DFT results

AuCuRb2I6 in C2/m, No. 12 by r²SCAN+rVV10 → net magnetic moment 0.00 μB/formula unit
CdScCeH7 in C2/m, No. 12 by r²SCAN+rVV10 (remark: the magnetic order is undecided) → net magnetic moment 0.99 μB/formula unit
LiCsSe in P4/nmm, No. 129 by r2SCAN → net magnetic moment 0.00 μB/formula unit
PtNiGe2O6 in Cmmm, No. 65 by r²SCAN+U (remark: the magnetic order is undecided) → net magnetic moment 0.00 μB/formula unit
WCaBaF7 in P21/c, No. 14 by r²SCAN+U → net magnetic moment 0.00 μB/formula unit
LaZnPO in P4/nmm by r²SCAN+rVV10 → net magnetic moment 0.00 μB/formula unit
Sn3Ir2Co in Amm2, No. 38 by r2SCAN → net magnetic moment 0.00 μB/formula unit
MnPb15S48 in P1, No. 1 by r²SCAN+rVV10 → net magnetic moment 0.00 μB/formula unit
RhNi5MnTa in Pmmm, No. 47 by r²SCAN+rVV10 (remark: another spin order may be lower) → net magnetic moment 5.40 μB/formula unit
triclinic niobium trisulfide by r²SCAN+rVV10 → net magnetic moment 0.00 μB/formula unit
Mn2CaK2Te4 in Cm, No. 8 by HSE06 → net magnetic moment 0.00 μB/formula unit
BaPtF4 in I4/mcm by PBE → net magnetic moment 0.00 μB/formula unit